beta′-AuZn
functional: DFT-PBEsol
unit cell volume: 30.65 Å³
number of formula units Z: 1
volume per atom: 15.32 Å³

HfNiBi (space group F-43m)
functional: r2SCAN+rVV10
unit cell volume (Z = 4): 237.0 Å³

IrRhPt4Al8 (space group P2/m)
functional: optPBE-vdW
unit cell volume (Z = 1): 218.1 Å³

Ba4Mn3Ti(P2O7)4 (space group P1)
functional: r2SCAN+U
unit cell volume (44 atoms): 581.2 Å³

ordered In0.5Ga0.5Se (space group R3m)
functional: PET-MAD-S 1.6+D3(BJ) (machine-learned potential)
unit cell volume (hexagonal axes): 320.9 Å³
number of atoms in the cell: 12

Fe3PdP8 (space group P2/m)
functional: DFT (r2SCAN)
unit cell volume: 161.0 Å³
number of formula units Z: 1
volume per atom: 13.42 Å³

Sc4Ga2CN (space group P-3m1)
functional: mBEEF
unit cell volume (8 atoms): 133.7 Å³
volume per atom: 16.71 Å³

LaAuAsH (space group P3m1)
functional: DFT-PBEsol
unit cell volume (Z = 1): 72.20 Å³

PtPdSi2 (space group Pmn2_1)
functional: DFT-PBE
unit cell volume: 122.1 Å³
number of formula units Z: 2

IrPtCu2 (space group R-3m)
functional: DFT (r2SCAN)
unit cell volume (hexagonal axes): 160.4 Å³
number of atoms in the cell: 12

Cd3Zn4Al4Se12 (space group P1)
functional: DFT (r2SCAN)
unit cell volume: 580.3 Å³
number of atoms in the cell: 23
volume per atom: 25.23 Å³

HfAu5 (space group P-62m)
functional: DFT (r2SCAN)
unit cell volume (Z = 1): 107.2 Å³